First-principles data

RbScO2 (P63/mmc)
functional: r2SCAN meta-GGA
stiffness coefficient c11: 227 GPa
stiffness coefficient c12: 69.0 GPa
stiffness coefficient c13: 38.6 GPa
stiffness coefficient c33: 215 GPa
stiffness coefficient c44: 41.0 GPa

Mg3AsCl3 (Pm-3m)
functional: DFT (PBEsol)
lowest optical phonon frequency at Γ (imaginary shown as negative): 75.67 cm⁻¹
orientationally averaged electronic relative permittivity ε_r,∞: 4.736
orientation-averaged phonon thermal conductivity at room temperature: 2.198 W/mK
κ_l,avg (300 K, no isotope scattering): 2.220 W/mK
directionally averaged long-wavelength refractive index: 2.176
birefringence (n_e − n_o): 0.000